Formula	Symmetry	Case	Method	Remark	Result
TiNbAl2	I-4m2	-	r2SCAN	-	mean Bader basin volume (Ti) 11.9 Å³; mean Bader basin volume (Nb) 21.4 Å³; mean Bader basin volume (Al) 16.2 Å³
strontium thioaluminate (SrAl₂S₄)	Cccm, #66	-	r2SCAN	-	volume 23.6 Å³ per atom
Fe2Co3Al	Cmmm	-	r2SCAN	-	states at the Fermi level 0.17 per eV per atom
LiSr4Si4N8F	P4nc	-	r2SCAN	-	formation energy -1.61 eV per atom
Ta₂Tc₃Zr	P4/mmm, #123	-	r2SCAN	-	states at the Fermi level per eV per atom of its element (Zr 4d) 0.21; states at the Fermi level per eV per atom of its element (Ta 5d) 0.19; states at the Fermi level per eV per atom of its element (Tc 4d) 0.56
Ge₁₃PSi₁₇Zn	P1, #1	-	r2SCAN	-	nearest neighbours (Si–P) 2.31 Å; nearest neighbours (Si–Si) 2.34 Å; nearest neighbours (Zn–P) 2.35 Å; nearest neighbours (Ge–P) 2.38 Å; nearest neighbours (Ge–Si) 2.38 Å
LaZn₅	P6/mmm, #191	-	r2SCAN	-	reflectance (450 nm) 64 %; reflectance (550 nm) 64 %; reflectance (633 nm) 59 %; reflectance (650 nm) 60 %
AlBaHSi	P3m1, #156	-	r2SCAN + spin-orbit coupling	The undoped crystal's own electrons and holes change the coefficient by 10 μV/K or more up to 10¹⁹ per cm³ at 900 K, and the second set's often at heavier doping and lower temperature too. Those values hang on the gap, and on giving electrons and holes the same relaxation time. r2SCAN usually makes a gap too narrow. HSE06 gives these bands a gap of 1.18 eV	undoped Seebeck coefficient with scattering by density of states (600 K) -252 μV/K; undoped Seebeck coefficient with scattering by density of states (900 K) -306 μV/K
Cr₄K₈Li₃O₁₆	P1, #1	-	r2SCAN+U	-	mean Bader basin volume (K) 19.8 Å³; mean Bader basin volume (Li) 3.1 Å³; mean Bader basin volume (Cr) 7.6 Å³; mean Bader basin volume (O) 18.3 Å³
Si(100) [Fd3̄m] with a Ba₂PbO₄(001) [I4/mmm] overlayer	-	-	r2SCAN+rVV10	-	shortest distance across 1.59 Å; interface dipole -3.13 eV
dinickel boride (Ni₂B)	I4/mcm, #140	[001] axis strained uniaxially by -1.2%	HISS	-	lowest optical phonon at the zone centre (negative if imaginary) 145.3 cm⁻¹
Rh₀.₅Co₀.₅Ga	Pm3̄m, #221	statistically disordered mixed crystal	r2SCAN	-	formation energy -0.45 eV per atom
Cu₂₇Se₂₀	P4̄, #81	-	r2SCAN+rVV10	-	density 6.42 g/cm³; energy above competing phases 19 meV/atom; cohesive energy 3.69 eV/atom; states at Fermi level 0.58 per eV per atom
TaNb2B4	Immm	-	r2SCAN	-	interband ε2 (3 eV) 16; interband ε2 (5 eV) 12
Ag2ICl4	C2/m	-	r2SCAN+rVV10	-	formation energy -0.48 eV per atom
Ba₄Ca₈Sr	R3̄m, #166	-	r2SCAN	-	shear modulus 7.4 GPa; Young's modulus 18.8 GPa; Poisson ratio 0.27; density 2.46 g/cm³; hydrostatic bulk modulus 13.3 GPa; universal anisotropy index 3.2